First-principles data

We ran r2SCAN on PmRhTeO₆ (P3̄1c, trigonal) (remark: 4f levels left out) and found that its calculated energy gap is 2.54 eV. We ran r²SCAN-L on CaSb₂ (calcium diantimonide) (P2₁/m, monoclinic) and found that its volume per atom is 29.3 Å3/atom. We ran r²SCAN with HSE06 band edges on interstitial La in LaAlO₃ (lanthanum aluminium oxide) (Cmcm, orthorhombic) (in the growth that favours it most) (remark: further charges may be stable) and found that its formation energy ΔEf with the Fermi level at the center of the bandgap is -1.33 eV. We ran PBEsol on Sr₃Ti₂SnO₉ (P3̄m1, trigonal) (-1.2% uniaxial strain along [11-20]) and found that its lowest zone-center optical phonon frequency (negative if imaginary) is -40.81 cm-1, its average high-frequency dielectric constant is 5.330 and its direction-averaged n(0) is 2.309. When recoil-free γ-ray resonance absorption by gadolinium-155 in Gd₃Ag₂Al₇ (R3̄m, rhombohedral) is calculated with r2SCAN, the ⟨δ⟩ relative to the SmPd₃ source is 0.48 mm/s. We ran revTPSS on Zr₂FeCo₃ (R3̄m, rhombohedral) and found that its formation energy from the elements is -0.31 eV/atom. When Ta on Lu's site in M-type LuTaO4 (C2/c) (in the growth that favours it most) is calculated with r²SCAN with HSE06 band edges, the formation energy ΔEf with the Fermi level at the center of the bandgap is -1.22 eV. We ran HSE06 with spin–orbit coupling on electrons in Li2AuIn (F-43m) and found that its Seebeck coefficient (1e+18 cm⁻³ doping, 300 K) is 0 μV K⁻¹, its Seebeck coefficient (1e+19 cm⁻³ doping, 300 K) is 0 μV K⁻¹, its Seebeck coefficient (1e+20 cm⁻³ doping, 300 K) is 0 μV K⁻¹ and its Seebeck coefficient (1e+21 cm⁻³ doping, 300 K) is 0 μV K⁻¹. When CaCoNiB₂ (I4̄m2, tetragonal) is calculated with r2SCAN, the 3d orbital population per Co atom (occupied states) is 7.9, the EF-referenced center of mass of the occupied Co 3d partial DOS is -2.54 eV, the 3d orbital population per Ni atom (occupied states) is 8.7, the EF-referenced center of mass of the occupied Ni 3d partial DOS is -3.23 eV, the 2p orbital population per B atom (occupied states) is 2.7 and the EF-referenced center of mass of the occupied B 2p partial DOS is -3.53 eV. When RbLaMo₂O₈ (P4/nnc, tetragonal) is calculated with r2SCAN, the electron Fröhlich coupling constant is 7.39 and the mean polar LO phonon energy is 45 meV. When LaCoRuP₂ (I4̄m2, tetragonal) is calculated with r2SCAN, the ⟨q_Bader⟩(La) is 1.53 e, the ⟨q_Bader⟩(Co) is 0.12 e, the ⟨q_Bader⟩(Ru) is -0.20 e and the ⟨q_Bader⟩(P) is -0.73 e. When YMg₅Ir₂ (Immm, orthorhombic) is calculated with r2SCAN, the electronic density of states N(EF) with SO coupling is 0.34 per eV per atom and the cohesive energy including spin-orbit coupling is 3.55 eV/atom. We ran EAM (force field) on Ti2Cu5Ni5 (Pmmm) (1 + 1 superlattice) and found that its polycrystalline shear modulus in the Voigt-Reuss-Hill approximation is 49.93 GPa, its Hill-averaged Young's modulus is 131.6 GPa, its polycrystalline Poisson's ratio ν (Hill average) is 0.318, its vL (polycrystal) is 4.815 km s⁻¹, its isotropic aggregate VS is 2.490 km s⁻¹ and its θD from elastic constants is 361.0 K. When La₄Ti₅Si₄O₂₂ (C2/m, monoclinic) is calculated with r²SCAN+U, the shortest Si–O distance is 1.59 Å, the shortest Ti–O distance is 1.96 Å and the shortest La–O distance is 2.46 Å. When Sc₈In₂AlGa (Imm2, orthorhombic) is calculated with PBEsol, the vL (polycrystal) is 5.439 km s⁻¹, the isotropic aggregate VS is 3.114 km s⁻¹ and the θD from elastic constants is 371.7 K. We ran r2SCAN on La₂Pd₄Sn₃Bi (P4̄m2, tetragonal) and found that its Im ε_inter at ħω = 0.5 eV is 71, its Im ε_inter at ħω = 0.75 eV is 39, its Im ε_inter at ħω = 1 eV is 26, its Im ε_inter at ħω = 1.25 eV is 20, its Im ε_inter at ħω = 1.5 eV is 14 and its Im ε_inter at ħω = 2 eV is 12.